YZrP2 (space group C2/m) was studied in r2SCAN+SOC, where its unit cell volume (8 atoms) equals 163.5 Å³.
Within PBEsol, Cd<sub>2</sub>HgZnSe<sub>4</sub> (space group Imm2) is found to have a unit cell volume of 859.7 Å³ and a number of formula units Z of 4.
hcp Na was studied in PBE, where its unit cell volume equals 74.19 Å³ and its number of atoms in the cell equals 2.
TiO<sub>2</sub> (space group Fd-3m) was studied in PBE, where its unit cell volume equals 591.5 Å³ and its number of atoms in the cell equals 24.
C<sub>16</sub>H<sub>14</sub>N<sub>2</sub>O<sub>4</sub> (space group P-1) was studied in r2SCAN+rVV10, where its unit cell volume (36 atoms) equals 327.2 Å³.
Within HSE06, ordered AlTlS<sub>0.5</sub>Se<sub>1.5</sub> (space group P3m1) is found to have a unit cell volume (8 atoms) of 184.2 Å³.
hcp CrH was studied in MS2, where its unit cell volume equals 28.96 Å³ and its number of atoms in the cell equals 4.
Within r2SCAN, Ca<sub>4</sub>Cu<sub>3</sub>AuGa<sub>2</sub> (space group Cm) is found to have a unit cell volume of 422.2 Å³ and a number of formula units Z of 2.
Pb<sub>4</sub>CdSe<sub>2</sub>Te<sub>3</sub> (space group R3m) was studied in MACE-MPA-0 (machine-learned potential), where its unit cell volume (hexagonal axes) equals 955.1 Å³, its number of atoms in the cell equals 30 and its volume per atom equals 31.84 Å³.
AgCrSSe (space group R3m) was studied in MACE-MPA-0 (machine-learned potential), where its unit cell volume (hexagonal axes, Z = 3) equals 242.7 Å³ and its volume per atom equals 20.23 Å³.
Within r2SCAN, Sc4ZrO (space group C2/c) is found to have a unit cell volume of 478.8 Å³ and a number of formula units Z of 4.
Within LDA, Cs<sub>2</sub>HfCl<sub>2</sub>I<sub>4</sub> (space group C2/m) is found to have a unit cell volume (18 atoms) of 634.3 Å³.
C16H16ClMnN2O3 (space group P21) was studied in r2SCAN+rVV10, where its unit cell volume (78 atoms) equals 751.9 Å³ and its volume per atom equals 9.640 Å³.
anti-Ruddlesden-Popper Ba<sub>4</sub>Sb<sub>2</sub>O was studied in PBE, where its unit cell volume (Z = 2) equals 514.6 Å³ and its volume per atom equals 36.76 Å³.
Within r2SCAN, Ti<sub>6</sub>AlC<sub>4</sub> (space group Cmcm) is found to have a unit cell volume of 531.5 Å³ and a number of atoms in the cell of 44.
Within MACE-MPA-0 (machine-learned potential), Y<sub>4</sub>Ag<sub>4</sub>TeSe<sub>7</sub> (space group P3m1) is found to have a unit cell volume of 401.2 Å³ and a number of formula units Z of 1.